DFT results

We ran r2SCAN on Bi2 Ti3 Zr1 [C2/m, no. 12] and found that its main component V_zz of the EFG tensor at Zr is -7.65 ×10²¹ V/m², its EFG asymmetry (Zr) is 0.73, its magnitude of e²qQ/h at the Zr site is 32.6 MHz and its highest pure quadrupole resonance frequency of zirconium is 9.01 MHz. We ran r2SCAN on I2 O8 Rb1 V1 [P-1, no. 2] and found that its main component V_zz of the EFG tensor at Rb is -2.60 ×10²¹ V/m², its EFG asymmetry (Rb) is 0.67, its magnitude of e²qQ/h at the Rb site is 8.38 MHz, its highest pure quadrupole resonance frequency of rubidium is 4.49 MHz, its main component V_zz of the EFG tensor at V is -5.82 ×10²¹ V/m² and its EFG asymmetry (V) is 0.67. When Ga1 Pt1 Sc1 [Pnma, no. 62] is calculated with r2SCAN, the main component V_zz of the EFG tensor at Sc is 0.92 ×10²¹ V/m², the EFG asymmetry (Sc) is 0.81, the magnitude of e²qQ/h at the Sc site is 4.89 MHz, the highest pure quadrupole resonance frequency of scandium is 0.974 MHz, the main component V_zz of the EFG tensor at Ga is 10.5 ×10²¹ V/m² and the EFG asymmetry (Ga) is 0.09. When Au1 P1 Se2 Y4 [P2/m, no. 10] is calculated with r2SCAN, the main component V_zz of the EFG tensor at P is 0.67 ×10²¹ V/m² and the EFG asymmetry (P) is 0.20. We ran r²SCAN+rVV10 on Hg1 Sb1 Te3 Tl1 [Cmc2₁, no. 36] and found that its main component V_zz of the EFG tensor at Tl is 3.15 ×10²¹ V/m², its main component V_zz of the EFG tensor at Sb is -2.18 ×10²¹ V/m², its EFG asymmetry (Sb) is 0.95, its magnitude of e²qQ/h at the Sb site is 28.6 MHz and its highest pure quadrupole resonance frequency of antimony is 7.62 MHz. When La2MgAu4Zn3 [P-4m2] is calculated with r2SCAN, the main component V_zz of the EFG tensor at La is 4.92 ×10²¹ V/m², the EFG asymmetry (La) is 0.02, the magnitude of e²qQ/h at the La site is 24.5 MHz, the highest pure quadrupole resonance frequency of lanthanum is 5.25 MHz, the main component V_zz of the EFG tensor at Mg is -0.66 ×10²¹ V/m² and the EFG asymmetry (Mg) is 0.00. We ran r²SCAN+rVV10 on I2 P1 Y2 [P-3m1, no. 164] and found that its main component V_zz of the EFG tensor at Y is -0.15 ×10²¹ V/m², its EFG asymmetry (Y) is 0.00, its main component V_zz of the EFG tensor at P is 0.25 ×10²¹ V/m², its EFG asymmetry (P) is 0.00, its main component V_zz of the EFG tensor at I is 5.21 ×10²¹ V/m² and its EFG asymmetry (I) is 0.00. We ran r2SCAN on B2 Hf1 K2 O6 [R-3m, no. 166] and found that its main component V_zz of the EFG tensor at O is -6.53 ×10²¹ V/m², its EFG asymmetry (O) is 0.84, its magnitude of e²qQ/h at the O site is 4.04 MHz and its highest pure quadrupole resonance frequency of oxygen is 1.10 MHz. When Co1 O6 Pt1 Sb1 [P4₂nm, no. 102] is calculated with r²SCAN+U, the main component V_zz of the EFG tensor at Co is 19.6 ×10²¹ V/m², the EFG asymmetry (Co) is 0.09, the magnitude of e²qQ/h at the Co site is 199 MHz, the highest pure quadrupole resonance frequency of cobalt is 42.6 MHz, the main component V_zz of the EFG tensor at Sb is 5.79 ×10²¹ V/m² and the EFG asymmetry (Sb) is 0.64. When Ag1 Fr1 Np1 Se3 [Cmcm, no. 63] is calculated with r²SCAN+rVV10, the main component V_zz of the EFG tensor at Fr is 15.8 ×10²¹ V/m², the EFG asymmetry (Fr) is 0.19, the main component V_zz of the EFG tensor at Ag is -2.82 ×10²¹ V/m² and the EFG asymmetry (Ag) is 0.54. We ran r2SCAN on MgAg4Al2 [I4/mmm] and found that its main component V_zz of the EFG tensor at Al is -0.68 ×10²¹ V/m², its EFG asymmetry (Al) is 0.56, its magnitude of e²qQ/h at the Al site is 2.42 MHz and its highest pure quadrupole resonance frequency of aluminum is 0.689 MHz. When Cr1 Cu4 Sn1 [F-43m, no. 216] is calculated with r2SCAN, the main component V_zz of the EFG tensor at Cr is 0.00 ×10²¹ V/m², the main component V_zz of the EFG tensor at Cu is -5.59 ×10²¹ V/m², the EFG asymmetry (Cu) is 0.00, the magnitude of e²qQ/h at the Cu site is 29.7 MHz, the highest pure quadrupole resonance frequency of copper is 14.9 MHz and the main component V_zz of the EFG tensor at Sn is 0.00 ×10²¹ V/m². We ran r2SCAN on Ag4 Sc1 Y1 [Cmmm, no. 65] and found that its main component V_zz of the EFG tensor at Y is 2.05 ×10²¹ V/m², its EFG asymmetry (Y) is 0.02, its main component V_zz of the EFG tensor at Sc is -0.24 ×10²¹ V/m², its EFG asymmetry (Sc) is 0.84, its magnitude of e²qQ/h at the Sc site is 1.26 MHz and its highest pure quadrupole resonance frequency of scandium is 0.250 MHz. When Cr2 S1 Se3 [P3m1, no. 156] is calculated with r²SCAN+rVV10, the main component V_zz of the EFG tensor at S is -5.34 ×10²¹ V/m², the EFG asymmetry (S) is 0.05, the magnitude of e²qQ/h at the S site is 8.97 MHz and the highest pure quadrupole resonance frequency of sulfur is 4.49 MHz. We ran r2SCAN on SrAgInSn2 [I-4m2] and found that its main component V_zz of the EFG tensor at Sr is 1.51 ×10²¹ V/m², its EFG asymmetry (Sr) is 0.00, its magnitude of e²qQ/h at the Sr site is 11.2 MHz, its highest pure quadrupole resonance frequency of strontium is 1.86 MHz, its main component V_zz of the EFG tensor at Ag is -3.93 ×10²¹ V/m² and its EFG asymmetry (Ag) is 0.00. When Cr1 Cu2 Pd2 [C2/m, no. 12] is calculated with r2SCAN, the main component V_zz of the EFG tensor at Cr is 0.84 ×10²¹ V/m², the EFG asymmetry (Cr) is 0.70, the magnitude of e²qQ/h at the Cr site is 3.06 MHz, the highest pure quadrupole resonance frequency of chromium is 1.65 MHz, the main component V_zz of the EFG tensor at Pd is -3.13 ×10²¹ V/m² and the EFG asymmetry (Pd) is 0.29. We ran r2SCAN on Au1 Ge1 N2 V4 [P-6m2, no. 187] and found that its main component V_zz of the EFG tensor at Ge is -19.3 ×10²¹ V/m², its EFG asymmetry (Ge) is 0.00, its magnitude of e²qQ/h at the Ge site is 91.6 MHz, its highest pure quadrupole resonance frequency of germanium is 15.3 MHz, its main component V_zz of the EFG tensor at N is -0.11 ×10²¹ V/m² and its EFG asymmetry (N) is 0.00. When Ag3 Hf2 In2 [C2/m, no. 12] is calculated with r2SCAN, the main component V_zz of the EFG tensor at Hf is 10.6 ×10²¹ V/m², the EFG asymmetry (Hf) is 0.74, the magnitude of e²qQ/h at the Hf site is 865 MHz, the highest pure quadrupole resonance frequency of hafnium is 175 MHz, the main component V_zz of the EFG tensor at In is 5.53 ×10²¹ V/m² and the EFG asymmetry (In) is 0.43. When Ge6 La2 Mn6 Sr1 [I4/mmm, no. 139] is calculated with r2SCAN, the main component V_zz of the EFG tensor at Sr is -0.60 ×10²¹ V/m², the EFG asymmetry (Sr) is 0.00, the magnitude of e²qQ/h at the Sr site is 4.39 MHz, the highest pure quadrupole resonance frequency of strontium is 0.732 MHz, the main component V_zz of the EFG tensor at La is 0.46 ×10²¹ V/m² and the EFG asymmetry (La) is 0.00. We ran r2SCAN on Fe1 Hf1 Rh1 Sc1 [P4mm, no. 99] and found that its main component V_zz of the EFG tensor at Sc is -0.78 ×10²¹ V/m², its EFG asymmetry (Sc) is 0.07, its magnitude of e²qQ/h at the Sc site is 4.16 MHz, its highest pure quadrupole resonance frequency of scandium is 0.892 MHz, its main component V_zz of the EFG tensor at Hf is 0.44 ×10²¹ V/m² and its EFG asymmetry (Hf) is 0.83. We ran r²SCAN+rVV10 on As2 Ba6 I3 Sb1 [C2/m, no. 12] and found that its main component V_zz of the EFG tensor at Sb is 4.74 ×10²¹ V/m², its EFG asymmetry (Sb) is 0.03, its magnitude of e²qQ/h at the Sb site is 62.2 MHz, its highest pure quadrupole resonance frequency of antimony is 18.7 MHz, its main component V_zz of the EFG tensor at As is 3.01 ×10²¹ V/m² and its EFG asymmetry (As) is 0.02. When Ag5 Sr1 Zn2 [Immm, no. 71] is calculated with r2SCAN, the main component V_zz of the EFG tensor at Sr is -3.96 ×10²¹ V/m², the EFG asymmetry (Sr) is 0.33, the magnitude of e²qQ/h at the Sr site is 29.2 MHz, the highest pure quadrupole resonance frequency of strontium is 4.82 MHz, the main component V_zz of the EFG tensor at Zn is 2.57 ×10²¹ V/m² and the EFG asymmetry (Zn) is 0.70. When Zr3IrAl3Si2 [P-62m] is calculated with r2SCAN, the main component V_zz of the EFG tensor at Zr is 4.34 ×10²¹ V/m², the EFG asymmetry (Zr) is 0.49, the magnitude of e²qQ/h at the Zr site is 18.5 MHz, the highest pure quadrupole resonance frequency of zirconium is 5.31 MHz, the main component V_zz of the EFG tensor at Al is -2.20 ×10²¹ V/m² and the EFG asymmetry (Al) is 0.60. When Cs3BiPu2Te6 [C2/m] is calculated with r²SCAN+rVV10, the main component V_zz of the EFG tensor at Bi is -9.04 ×10²¹ V/m², the EFG asymmetry (Bi) is 0.11, the magnitude of e²qQ/h at the Bi site is 92.2 MHz and the highest pure quadrupole resonance frequency of bismuth is 15.4 MHz.